| formula | symmetry | case | functional | remark | result |
|---|---|---|---|---|---|
| LaTiN₂ | Pmmn, #59 | - | r2SCAN, harmonic | - | ω_upper/ω_lower of the lowest phonon gap (r2SCAN, 1 if none) 1.02; E_ZPE (r2SCAN) 58.4 meV atom⁻¹; harmonic vibrational entropy at 298 K from r2SCAN 86.0 J/(mol K) |
| Zr2PdCu3Al2 | P3m1 | - | DFT-r2SCAN | - | E_above_hull 24 meV atom⁻¹; cohesive energy E_c 4.79 eV atom⁻¹; density of states at the Fermi level 0.32 per eV per atom; band-structure Sommerfeld coefficient γ_band 6.16 mJ/(mol K²); density 7.02 g/cm³ |
| Pd3PtS4 | Fmmm | - | PET-OMAD-S (machine-learned potential) | - | directionally averaged linear coefficient of thermal expansion (CTE) at 300 K 8.793 ppm/°C; overall Grueneisen parameter (T = 300 K) 1.315; Cp (300 K) 177.36 J/(mol K); absolute entropy at 298.15 K 231.52 J/(mol K) |
| LaPt₂In₃ | P6/mmm, #191 | - | DFT-r2SCAN | - | E_above_hull 133 meV atom⁻¹; cohesive energy E_c 4.48 eV atom⁻¹; density of states at the Fermi level 0.42 per eV per atom; band-structure Sommerfeld coefficient γ_band 6.00 mJ/(mol K²); density 10.88 g/cm³; ΔH_f (incl. SOC) -0.710 eV atom⁻¹ |
| a-Si₀.₇Na₀.₃O₁.₅₅ | - | - | r2SCAN+rVV10 | a learned potential made the glass | vibrational entropy at 300 K 2.02 k_B per atom; zero-point vibrational energy 93.9 meV atom⁻¹ |
| amorphous Ge33Si8S30Se29 | - | - | r2SCAN+rVV10 | a learned potential made the glass | vibrational entropy at 300 K 4.15 k_B per atom; zero-point vibrational energy 36.4 meV atom⁻¹ |
| YMnC₂ | P6₃/mmc, #194 | - | DFT-r2SCAN | - | E_above_hull 38 meV atom⁻¹; cohesive energy E_c 5.97 eV atom⁻¹; density of states at the Fermi level 0.26 per eV per atom; band-structure Sommerfeld coefficient γ_band 2.48 mJ/(mol K²); density 5.63 g/cm³ |
| CaCoPN | P4/nmm, #129 | - | DFT-r2SCAN | - | E_above_hull 0.0 meV atom⁻¹; cohesive energy E_c 4.86 eV atom⁻¹; density of states at the Fermi level 0.24 per eV per atom; band-structure Sommerfeld coefficient γ_band 2.24 mJ/(mol K²); density 4.55 g/cm³ |
| Hf₃Fe₈Si | R3m, #160 | - | DFT-r2SCAN | - | E_above_hull 118 meV atom⁻¹; cohesive energy E_c 5.28 eV atom⁻¹; density of states at the Fermi level 0.40 per eV per atom; band-structure Sommerfeld coefficient γ_band 11.4 mJ/(mol K²); density 10.09 g/cm³; ΔH_f (incl. SOC) -0.193 eV atom⁻¹ |
| Sc2Ni6B | Fm-3m | (111) surface, 4.3 Å film | PBEsol+DMFT | - | electronic specific heat coefficient C_el/T 7.362 mJ/(mol K²) |
| Sc₄RhGa₁₂ | Im3̄m, #229 | - | DFT-r2SCAN | - | E_above_hull 7 meV atom⁻¹; cohesive energy E_c 3.85 eV atom⁻¹; density of states at the Fermi level 0.27 per eV per atom; band-structure Sommerfeld coefficient γ_band 10.7 mJ/(mol K²); density 6.47 g/cm³ |
| TiV₃SSe₇ | Pm, #6 | - | PBEsol+DMFT | - | electronic specific heat coefficient C_el/T 61.32 mJ/(mol K²) |